Calculated properties

monoclinic tin sulfide SnS2 (P21/c)
functional: rev-vdW-DF2
electron band mass: 0.26 mₑ

La6SbPO6 (Cm)
functional: PBEsol
electron band mass: 0.55 mₑ

monoclinic lithium samarium yttrium selenide Li3SmY2Se6 (C2/m)
functional: r2SCAN
electron band mass: 0.46 mₑ

orthorhombic magnesium cadmium selenide MgCdSe2 (Pmn21)
functional: r²SCAN+rVV10
electron band mass: 0.16 mₑ

orthorhombic Hg2PbSSe2 (Cmc21)
functional: HSE06
remark: doubtful
electron band mass: 0.86 mₑ

monoclinic NaCo2(SeO4)2(OH)·H2O (Cm)
functional: r²SCAN+U
electron band mass: 0.56 mₑ

monoclinic MnCd2ICl5 (Cm)
functional: rVV10
electron band mass: 0.46 mₑ

K2Sn2O3 (I213)
functional: r2SCAN
electron band mass: 0.95 mₑ

triclinic BeMg3P2N6 (P1)
functional: LDA
electron band mass: 0.57 mₑ

rhombohedral indium gallium aluminum nitride In3GaAlN5 (R3m)
functional: r²SCAN+rVV10
electron band mass: 0.08 mₑ

Rb2PbCdBr6 (Fm-3m)
functional: r²SCAN+rVV10
electron band mass: 0.28 mₑ

monoclinic LiSrSbTe3 (P21/m)
functional: PBEsol
electron band mass: 0.18 mₑ